[PBEsol] YTi2Co3 (P4/mmm, no. 123), Sc replacing Ti (Sc_{Ti}), 1 out of 8 (remark: doubtful: the cells may be in different spin or electronic states, so their differences needn't come from the stated change): substitution energy = 0.38 eV
[r2SCAN] MgZr7 (Fm-3m, no. 225): optical reflectivity R at 450 nm = 52 %, optical reflectivity R at 550 nm = 55 %, optical reflectivity R at 633 nm = 60 %, optical reflectivity R at 650 nm = 62 %
[r2SCAN] cubic silver tungsten oxide: principal component of the electric field gradient at the silver site = 4.68 ×10²¹ V/m², quadrupole asymmetry parameter for silver = 0.00, principal component of the electric field gradient at the tungsten site = 0.00 ×10²¹ V/m², principal component of the electric field gradient at the oxygen site = 2.45 ×10²¹ V/m², quadrupole asymmetry parameter for oxygen = 0.00, magnitude of the O quadrupole coupling constant = 1.51 MHz
[r2SCAN+rVV10] In2PaBr4Cl2 (C2/m, no. 12): Pa spin moment magnitude (with SOC) = 0.85 μ_B, total spin magnetization with SOC = 0.94 μB per formula unit
[r2SCAN] PdP2O6 (Pmna, no. 53): bulk/shear modulus ratio = 1.85, longitudinal sound velocity v_L = 4.17 km/s, transverse wave speed c_T = 2.33 km/s, v_m = 2.60 km/s, Debye characteristic temperature = 324 K, minimum lattice thermal conductivity = 0.86 W m-1 K-1
[r2SCAN+U] CaFe2SnO6 (R3): ⟨q_Bader⟩(Ca) = 1.60 e, ⟨q_Bader⟩(Fe) = 1.90 e, ⟨q_Bader⟩(Sn) = 2.52 e, ⟨q_Bader⟩(O) = -1.32 e
[r2SCAN+rVV10 with HSE06 band edges] CdIn4As4Se (R3m, no. 160), C replacing As (C_{As}), Wyckoff 3a (0, 0, 0.25), at the chemical potential limit that most favors the defect: formation energy at the VBM for charge state 0 = 2.53 eV, formation energy at the VBM for charge state -1 = 2.57 eV
[r2SCAN] Zr2Bi (C2/m): average interband contribution to Im(ε) in the 800–2500 nm range = 24
[r2SCAN] Ba2InGa4Ge3 (P-4m2, no. 115): reflection dip wavelength λ_dip = 620 nm, reflectivity at the bottom of the spectral dip = 56 %
[r2SCAN with HSE06 band edges] Y3Cu3Sb4 (I-43d, no. 220), Te replacing Sb (Te_{Sb}): (0/+) defect level above the top of the valence band = 0.62 eV, (0/+) defect level below the bottom of the conduction band = 0.01 eV
[r2SCAN+U] NiCrO4 (Cmcm): average vibrational frequency of the nickel atoms = 214 1/cm, average vibrational frequency of the chromium atoms = 451 1/cm, average vibrational frequency of the oxygen atoms = 463 1/cm
[r2SCAN with HSE06 band edges] rutile tin(IV) oxide (P4_2/mnm, no. 136), O self-interstitial (O_{i}), optimal growth conditions for forming the defect: E_form (E_F at midgap) = 3.73 eV
[r2SCAN] ScAu2In (Fm-3m): net magnetization = 0.00 μ_B/atom
[PBEsol] InAl3N2P2 (P3m1, no. 156): formation energy = -0.45 eV per atom
[r2SCAN+U] NiPtO4 (I4_1md, no. 109): Ni 3d PDOS at E_F (states/eV/Ni atom) = 0.31, Pt 5d PDOS at E_F (states/eV/Pt atom) = 0.40, O 2p PDOS at E_F (states/eV/O atom) = 0.36
[HSE06] Fe2RuIn3 (P4/mmm, no. 123): DOS near E_F (about ±0.2 eV) = 0.298 states/eV per atom, spin polarization P close to the Fermi level = -33.27 %, largest local spin magnetic moment μ_spin = 3.039 μ_B
[HSE06 + SOC] Ga2P3O9F3 (P6_3/m, no. 176), hole transport (remark: The holes are so heavy that they may hop rather than move in bands, which the calculation assumes): peak thermoelectric power factor per relaxation time at 300 K = 4.7 ×10¹⁰ W/(m K² s), peak thermoelectric power factor per relaxation time at 600 K = 4.8 ×10¹⁰ W/(m K² s), peak thermoelectric power factor per relaxation time at 900 K = 5.0 ×10¹⁰ W/(m K² s)
[r2SCAN+U+rVV10] KFe2PdI8 (P-1): K 3p PDOS per atom integrated over occupied states = 6.0, occupied K 3p band center relative to the valence band maximum = -13.33 eV, Fe 3d PDOS per atom integrated over occupied states = 6.3, occupied Fe 3d band center relative to the valence band maximum = -4.32 eV, Pd 4d PDOS per atom integrated over occupied states = 8.9, occupied Pd 4d band center relative to the valence band maximum = -3.02 eV
[r2SCAN+U+rVV10] NiCrCl6 (P-31m, no. 162): spontaneous magnetization = 0.26 T, spin polarization P at the Fermi energy = 98 %
[rev-vdW-DF2] SnPbSSe (Pm): conduction-band effective mass = 0.20 m_e
[r2SCAN] CsTl (Fddd), (010) surface, ending in CsTl over Cs4Tl4, from the bulk band edges: VBM depth below vacuum = 2.09 eV
[PET-OMat-S (machine-learned potential)] NbIrLi (P-62m, no. 189): minimum optical phonon frequency ω_min at the Γ point (imaginary modes negative) = -51.64 1/cm
[r2SCAN] Zr2NiP (P2_1/m, no. 11): single-crystal elastic constant C44 = 109 GPa, single-crystal elastic constant C55 = 81.7 GPa, single-crystal elastic constant C66 = 99.1 GPa, single-crystal elastic constant C15 = 1.3 GPa, single-crystal elastic constant C25 = 1.8 GPa, single-crystal elastic constant C35 = -12.0 GPa
[r2SCAN with HSE06 band edges] foordite tin niobate, Cl replacing O (Cl_{O}), 8f site at (0.07, 0.08, 0.59) (remark: further charges may be stable): (0/+) defect level above the top of the valence band = 2.09 eV